DFT results

Formula & Symmetry & Functional & Interband ε_2 averaged over 800–2500 nm \\
\hline
La₄SbTe₂S & #10 & r2SCAN+rVV10 & 15 \\
Zr2AgZn & P4mm & DFT (r2SCAN) & 39 \\
Y₄GeTeS₂ & #10 & DFT (r2SCAN) & 7.9 \\
Ti₅Os₂ & #166 & DFT (r2SCAN) & 26 \\